Computed values

When orthorhombic caesium sulphide(001) surface (No. 62) (15.4 Å thick film) is calculated with PBEsol, the surface formation energy is 0.18 J/m². We ran r2SCAN+SOC on holes in tetragonal Bi₂HoO₄Cl (No. 123) and found that its maximum S²σ/τ at 300 K is 13 ×10¹⁰ W/(m K² s), its maximum S²σ/τ at 600 K is 37 ×10¹⁰ W/(m K² s) and its maximum S²σ/τ at 900 K is 54 ×10¹⁰ W/(m K² s). We ran r2SCAN on filled skutterudite Co₄LaSb₁₂ and found that its antimony 5s occupation number per atom is 1.7, its centre of gravity of the occupied Sb 5s states with respect to the Fermi energy is -9.78 eV, its antimony 5p occupation number per atom is 3.3 and its centre of gravity of the occupied Sb 5p states with respect to the Fermi energy is -3.66 eV. We ran r2SCAN+U on monoclinic CoCaP₂O₇ (No. 14) and found that its magnitude of the Co quadrupole coupling constant is 80.0 MHz and its position of the highest-frequency peak in the cobalt NQR spectrum is 15.7 MHz. When cubic Cu₄AuZr (No. 216) (biaxial ε_∥ = +0.8%, (111) plane) is calculated with EAM (force field), the elastic strain energy is 1.265 meV per atom and the mean biaxial stress (tension positive) is 1.813 GPa. We ran DD-RSH-CAM on a fluorine-for-sulfur substitution in triclinic SnZnCu₂SeS₃ (No. 1) (Wyckoff site 1a, x = 0.86, y = 0.87, z = 0.23) and found that its (+1/−1) defect level above the top of the valence band is 1.17 eV and its (+1/−1) defect level below the bottom of the conduction band is 0.38 eV. We ran r2SCAN on cubic ZnPt₆Sb (No. 225) and found that its nearest-neighbour Pt–Pt distance is 2.81 angstrom, its minimum Pt–Sb interatomic distance is 2.81 angstrom and its minimum Pt–Zn interatomic distance is 2.81 angstrom. We ran r2SCAN on trigonal HfSc₂N₃ (No. 164) and found that its ρ is 7.52 g/cm3, its energy relative to competing phases is 13 meV per atom, its atomisation energy per atom is 6.95 eV per atom and its DOS(E_F) is 0.17 per eV per atom. When cubic InAgZr (No. 216) is calculated with MACE-MPA-0 (machine-learned potential), the longitudinal wave velocity of the polycrystalline aggregate is 4.077 km/s, the transverse sound velocity v_t of the polycrystalline aggregate is 2.033 km/s and the Debye temperature derived from elastic moduli is 237.6 K. We ran LDA on a neutral vacancy on the germanium sublattice (site 1 of 7) in trigonal Sn₇Ge₇Si₂ (No. 156) (relative to the pure elements, supercell of 48 atoms) (remark: doubtful: it includes the strain energy of another functional's geometry) and found that its defect formation enthalpy ΔH_f is 2.36 eV. When cubic SnAuLa (No. 216) (at a temperature of 300 K) is calculated with r2SCAN, the median free path of the heat carriers is 62 nm, the median group speed of heat-conducting phonon modes is 1.8 km/s and the τ_median of heat-conducting phonons is 21 ps. When orthorhombic SnIn₃AgAu (No. 25) is calculated with WC, the computed bandgap energy is 0.00 eV. We ran PBEsol on monoclinic Al₂Cu₂SeSTe₂ (No. 5) and found that its formation energy per atom is -0.46 eV per atom. We ran LDA on orthorhombic Mg₂BaO₃(100) surface (No. 71) (3.5 Å thick film) (remark: doubtful: it includes the strain energy of another functional's geometry) and found that its surface formation energy is 1.26 J/m². When TlCuHfS3 (Cmcm) (temperature: 900, bands: hse06, carriers: electrons, doping: 19) is calculated with phonons at Γ and the response to a field (r2SCAN), the total (electronic + ionic) dielectric constant passed to AMSET is 34.9 and the effective energy of the polar optical phonons is 23 meV. When electrons in monoclinic Mg₂Ge₂As₃P (No. 5) is calculated with HSE06+SOC, the Seebeck coefficient α for a doping density of 1e+18/cm³ at 600 K is -570 μV/K, the Seebeck coefficient α for a doping density of 1e+19/cm³ at 600 K is -387 μV/K, the Seebeck coefficient α for a doping density of 1e+20/cm³ at 600 K is -241 μV/K and the Seebeck coefficient α for a doping density of 1e+21/cm³ at 600 K is -110 μV/K. When orthorhombic Zn₃HgSe₄ (No. 31) is calculated with r2SCAN, the VBM shift per unit temperature at 300 K excluding lattice expansion is 0.11 meV/K, the ZPR_v at fixed lattice constants is 29 meV and the VBM renormalization at 300 K without thermal expansion is 52 meV. We ran r2SCAN on O substituting for F (1-fold site) in CsSbF4 (C2) (1 in 16) and found that its total spin magnetic moment of the cell is 1 μ_B and its maximum local spin moment is 0.189 μ_B. We ran r2SCAN on In2Ga8Al (P4/mmm) and found that its unscreened Drude plasma frequency ħω_p is 7.92 eV, its minimum principal-axis bare plasma energy ħω_p,min is 6.80 eV, its first (lowest) plasmon energy is 13.11 eV, its LSPR quality factor −ε′/ε″ (λ = 633 nm) is 1.3, its solar absorptance at zero transmittance is 14 % and its daylight transmission at 10 nm thickness is 11 %. When monoclinic AgCuK₄Sb₂ (No. 12) is calculated with r2SCAN+rVV10, the antimony 5s occupation number per atom is 1.7, the occupied Sb 5s band center relative to the valence band maximum is -8.36 eV, the antimony 5p occupation number per atom is 4.6 and the occupied Sb 5p band center relative to the valence band maximum is -1.16 eV. We ran r2SCAN on orthorhombic Rh₄NiV₅ (No. 47) and found that its maximum ρλ over the transport axes is 20.0 ×10⁻¹⁶ Ω m². When orthorhombic SnCdCs₂(310) surface (No. 63) is calculated with r2SCAN+rVV10, the surface formation energy is 0.29 J/m². We ran r2SCAN on monoclinic RhSc₂Ge₂ (No. 12) and found that its average interband ε₂ between 800 and 2500 nm is 28. We ran PBEsol on CdMg3S4 (R-3m) and found that its volume is 18.0 Å³/atom. When cubic Co₃Te₄ (No. 227) (double counting: fixed, bands: r2scan, kelvin: 600) is calculated with r2SCAN+DMFT at 600 K with a fixed double counting, paramagnetic, the energy gap from paramagnetic DMFT is 0.0 eV, the maximum persistent local moment μ_loc (one Cartesian component, paramagnetic DMFT) is 1.14 μ_B and the largest single-axis instantaneous local moment from dynamical mean-field theory is 1.68 μ_B. When monoclinic Ni₃Cu₂Se₈ (No. 12) is calculated with r2SCAN+rVV10, the formation energy per atom is -0.26 eV per atom. We ran HSE06 on a manganese-for-terbium substitution in tetragonal terbium orthophosphate (No. 141) (remark: 4f levels left out) and found that its (+1/0) defect level above the top of the valence band is 0.06 eV, its (+1/0) defect level below the bottom of the conduction band is 7.82 eV, its (0/−1) defect level above the top of the valence band is 1.21 eV, its (0/−1) defect level below the bottom of the conduction band is 6.67 eV, its (−1/−4) defect level above the top of the valence band is 7.67 eV and its (−1/−4) defect level below the bottom of the conduction band is 0.21 eV. When rhombohedral Zr₃Hf₈ (No. 166) is calculated with r2SCAN, the volume is 22.7 Å³/atom. We ran r2SCAN shifted to the HSE06 gap on rhombohedral Re₂RuBa₄O₁₂ (No. 166) and found that its computed offset of the absorption onset above the band gap is 0.02 eV, its direct absorption onset at α = 10 μm⁻¹ is 1.39 eV, its direct absorption coefficient at 589 nm is 81 per μm and its maximum theoretical PV efficiency for a 0.5-micrometer-thick absorber (direct absorption only) is 31.5 %. We ran HSE06 on β-PtO2 (Pnnm) and found that its computed smallest direct band-gap energy E_g,dir is 2.19 eV. When monoclinic La₂Si₃O₉ (No. 12) is calculated with r2SCAN shifted to the HSE06 gap, the RI (long-wavelength limit) is 1.85, the clamped-ion dielectric permittivity ε(∞) is 3.43, the real part of the complex refractive index at 589 nm is 1.87, the long-wavelength Δn is 0.052, the birefringence at a wavelength of 589 nm is 0.055 and the reciprocal dispersive power is 61. When cubic ScRbCs₂Cl₆ (No. 225) is calculated with r2SCAN+rVV10, the minimum Sc–Cl interatomic distance is 2.48 angstrom, the minimum Rb–Cl interatomic distance is 3.04 angstrom and the minimum Cs–Cl interatomic distance is 3.91 angstrom.